First-principles data

formula  space group  method  result
scheelite-type scandium vanadate  No. 88  r2SCAN  electron Fröhlich coupling constant 3.83; polaronic binding energy of a conduction electron 314 meV; hole Fröhlich coupling constant 3.18; hole polaron stabilization energy 257 meV
Bi2(SeO4)(TeO3)2  No. 15  r2SCAN  electron Fröhlich coupling constant 4.66; polaronic binding energy of a conduction electron 200 meV; mean LO phonon frequency ω_LO 40 meV
BaAl2O(BO3)2  No. 155  r2SCAN  electron Fröhlich coupling constant 3.14; polaronic binding energy of a conduction electron 177 meV; m*_pol (electron) 1.1 m_e; hole Fröhlich coupling constant 13.0; mean LO phonon frequency ω_LO 54 meV
PtF4 (platinum tetrafluoride)  No. 43  r2SCAN  electron Fröhlich coupling constant 1.86; polaronic binding energy of a conduction electron 115 meV; m*_pol (electron) 7.7 m_e; hole Fröhlich coupling constant 2.91; mean LO phonon frequency ω_LO 60 meV
LuBiO3  No. 161  r2SCAN  electron Fröhlich coupling constant 2.28; polaronic binding energy of a conduction electron 133 meV; m*_pol (electron) 1.2 m_e; mean LO phonon frequency ω_LO 56 meV
Ba3Al4O9  P-1  r2SCAN  electron Fröhlich coupling constant 2.78; polaronic binding energy of a conduction electron 138 meV; m*_pol (electron) 0.81 m_e; hole Fröhlich coupling constant 13.1; mean LO phonon frequency ω_LO 48 meV
Na2AuSb  No. 63  r2SCAN+rVV10 and r2SCAN  electron Fröhlich coupling constant 0.458; polaronic binding energy of a conduction electron 8.0 meV; m*_pol (electron) 0.26 m_e; mean LO phonon frequency ω_LO 17 meV
Zr4O5N2  I4cm  r2SCAN  electron Fröhlich coupling constant 1.58; polaronic binding energy of a conduction electron 129 meV; m*_pol (electron) 1.1 m_e; hole Fröhlich coupling constant 2.48; hole polaron stabilization energy 204 meV; h⁺ polaron eff. mass 3.3 m_e
Na3VO4·3H2O  No. 146  r2SCAN  electron Fröhlich coupling constant 9.71; hole Fröhlich coupling constant 12.5; mean LO phonon frequency ω_LO 59 meV
Ga2TeS4  No. 87  r2SCAN+rVV10 and r2SCAN  electron Fröhlich coupling constant 0.958; polaronic binding energy of a conduction electron 31 meV; m*_pol (electron) 0.43 m_e; hole Fröhlich coupling constant 1.53; hole polaron stabilization energy 50 meV; h⁺ polaron eff. mass 1.2 m_e
Ni2In-type Rb2S  P63/mmc  r2SCAN+rVV10 and r2SCAN  electron Fröhlich coupling constant 2.89; polaronic binding energy of a conduction electron 65 meV; m*_pol (electron) 0.54 m_e; hole Fröhlich coupling constant 4.91; hole polaron stabilization energy 114 meV; mean LO phonon frequency ω_LO 21 meV
Ca2Sb2S5  P21/c  r2SCAN+rVV10 and r2SCAN  electron Fröhlich coupling constant 1.51; polaronic binding energy of a conduction electron 47 meV; m*_pol (electron) 0.58 m_e
AgMgPO4  No. 82  r2SCAN  electron Fröhlich coupling constant 2.73; polaronic binding energy of a conduction electron 135 meV; m*_pol (electron) 0.89 m_e; hole Fröhlich coupling constant 12.8; mean LO phonon frequency ω_LO 48 meV
LaHfSbO6  No. 149  r2SCAN  electron Fröhlich coupling constant 2.37; polaronic binding energy of a conduction electron 149 meV; m*_pol (electron) 0.90 m_e; mean LO phonon frequency ω_LO 61 meV
Sr2VO4Cl  No. 57  r2SCAN  electron Fröhlich coupling constant 7.71; hole Fröhlich coupling constant 7.14; mean LO phonon frequency ω_LO 40 meV
RbZn4P3  P4/mmm  r2SCAN  electron Fröhlich coupling constant 0.963; polaronic binding energy of a conduction electron 26 meV; m*_pol (electron) 0.32 m_e; mean LO phonon frequency ω_LO 28 meV
BaSnF4  P4/nmm  r2SCAN+rVV10 and r2SCAN  electron Fröhlich coupling constant 4.82; polaronic binding energy of a conduction electron 205 meV; mean LO phonon frequency ω_LO 40 meV
CuAuIn2S4  No. 42  r2SCAN  electron Fröhlich coupling constant 0.569; polaronic binding energy of a conduction electron 13 meV; m*_pol (electron) 0.24 m_e; hole Fröhlich coupling constant 1.63; hole polaron stabilization energy 38 meV; h⁺ polaron eff. mass 2.4 m_e
B2 KCl  Pm-3m  r2SCAN+rVV10 and r2SCAN  electron Fröhlich coupling constant 3.47; polaronic binding energy of a conduction electron 96 meV; m*_pol (electron) 0.85 m_e; hole Fröhlich coupling constant 7.42; mean LO phonon frequency ω_LO 26 meV
BaMgBiF  No. 129  r2SCAN+rVV10 and r2SCAN  electron Fröhlich coupling constant 1.18; polaronic binding energy of a conduction electron 29 meV; m*_pol (electron) 0.43 m_e; mean LO phonon frequency ω_LO 24 meV
Na4MgGe2Se6  No. 5  r2SCAN  electron Fröhlich coupling constant 2.16; polaronic binding energy of a conduction electron 59 meV; m*_pol (electron) 1.2 m_e; hole Fröhlich coupling constant 2.87; hole polaron stabilization energy 79 meV; h⁺ polaron eff. mass 2.7 m_e
yellow-phase rubidium tin iodide  No. 62  r2SCAN+rVV10 and r2SCAN  electron Fröhlich coupling constant 3.72; polaronic binding energy of a conduction electron 53 meV; hole Fröhlich coupling constant 3.69; hole polaron stabilization energy 53 meV; h⁺ polaron eff. mass 1.6 m_e
sulvanite-type copper tantalum selenide  No. 215  r2SCAN  electron Fröhlich coupling constant 0.129; polaronic binding energy of a conduction electron 4.1 meV; m*_pol (electron) 1.1 m_e; hole Fröhlich coupling constant 0.104; hole polaron stabilization energy 3.3 meV; h⁺ polaron eff. mass 0.79 m_e
Ca2Hf7O16  No. 148  r2SCAN  electron Fröhlich coupling constant 5.82; hole Fröhlich coupling constant 5.30; hole polaron stabilization energy 436 meV; mean LO phonon frequency ω_LO 76 meV
LiSmP4O12  No. 15  r2SCAN  electron Fröhlich coupling constant 2.41; polaronic binding energy of a conduction electron 173 meV; m*_pol (electron) 0.87 m_e; hole Fröhlich coupling constant 13.9; mean LO phonon frequency ω_LO 69 meV
La(CN2)Cl  No. 11  r2SCAN  electron Fröhlich coupling constant 5.05; polaronic binding energy of a conduction electron 231 meV; mean LO phonon frequency ω_LO 43 meV
AgScCr2O8·2H2O  No. 2  r2SCAN  electron Fröhlich coupling constant 5.46; hole Fröhlich coupling constant 5.78; mean LO phonon frequency ω_LO 57 meV
Ba2TiSnO6  No. 225  r2SCAN  electron Fröhlich coupling constant 4.03; polaronic binding energy of a conduction electron 320 meV; m*_pol (electron) 11 m_e; hole Fröhlich coupling constant 3.11; hole polaron stabilization energy 243 meV; h⁺ polaron eff. mass 3.7 m_e
RhSF  No. 156  r2SCAN+rVV10 and r2SCAN  electron Fröhlich coupling constant 0.903; polaronic binding energy of a conduction electron 37 meV; m*_pol (electron) 1.9 m_e; hole Fröhlich coupling constant 0.777; hole polaron stabilization energy 32 meV; h⁺ polaron eff. mass 1.3 m_e
Al4C2SeS  No. 82  r2SCAN  electron Fröhlich coupling constant 0.504; polaronic binding energy of a conduction electron 35 meV; m*_pol (electron) 0.35 m_e; hole Fröhlich coupling constant 0.833; hole polaron stabilization energy 58 meV
BaCaZnSb2  No. 36  r2SCAN+rVV10 and r2SCAN  electron Fröhlich coupling constant 0.583; polaronic binding energy of a conduction electron 11 meV; m*_pol (electron) 0.31 m_e; hole Fröhlich coupling constant 0.683; hole polaron stabilization energy 13 meV
BaAlSi5O2N7  No. 1  r2SCAN  electron Fröhlich coupling constant 2.66; polaronic binding energy of a conduction electron 130 meV; m*_pol (electron) 0.91 m_e; hole Fröhlich coupling constant 4.95; hole polaron stabilization energy 253 meV; mean LO phonon frequency ω_LO 47 meV